| compound | space group | functional | average plasma frequency [eV] |
|---|---|---|---|
| D022-Ga3Ti | - | r2SCAN, from the Fermi surface | 4.83 |
| NiBaS2 | P4/nmm, #129 | r2SCAN, from the Fermi surface | 1.47 |
| Ru2Y5 | C2/c, #15 | r2SCAN, from the Fermi surface | 1.79 |
| monoclinic NbTe2 | - | r2SCAN, from the Fermi surface | 2.15 |
| Rh2LaSi2 | I4/mmm, #139 | r2SCAN, from the Fermi surface | 4.06 |
| BiRh2CsAs | P4/nmm, #129 | r2SCAN, from the Fermi surface | 3.01 |
| Rh2NbB2 | P3_1, #144 | r2SCAN, from the Fermi surface | 1.79 |
| CaZn3 | P63/mmc | r2SCAN, from the Fermi surface | 5.68 |